According to hybrid DFT (HSE06), orthorhombic ZrPb2F8 [#62] has a calculated band gap of 7.0 eV.
According to DFT (r2SCAN), hexagonal SnAlZr6 [#187] has an elastic constant (C11) of 137 GPa, an elastic constant (C12) of 108 GPa, an elastic constant (C13) of 62.1 GPa, an elastic constant (C33) of 200 GPa and an elastic constant (C44) of 47.3 GPa.
At the mBEEF level, hexagonal Zr2CSi [#194] shows an energy of formation of -0.8 eV/atom.
At the PBEsol+SOC level, hexagonal Al3Hf4 [#191] shows a plasma energy of 3.5 eV, a root mean square Fermi speed of 0.48 ×10⁶ m/s, a coupling weighted logarithmic mean phonon energy of 15 meV, a coupling weighted root mean square phonon energy of 18 meV, a lambda times mean square phonon energy of 78 meV² and a phonon energy below which half of lambda lies of 14 meV.